Calculated properties

DFT (LDA) gives monoclinic Hg₄SSe₃ (space group #9) (remark: doubtful: it includes the strain energy of another functional's geometry) an energy relative to the Pm order of -7.808 meV/atom. DFT (r2SCAN) gives orthorhombic AuI₅K₂O₁₅ (space group #36) an electrons per atom (filled shells, K 3p) of 6.0, a band centre from the valence band top (filled shells, K 3p) of -10.89 eV, an electrons per atom (filled shells, Au 5d) of 8.8, a band centre from the valence band top (filled shells, Au 5d) of -3.56 eV, an electrons per atom (filled shells, I 5p) of 2.2 and a band centre from the valence band top (filled shells, I 5p) of -4.93 eV.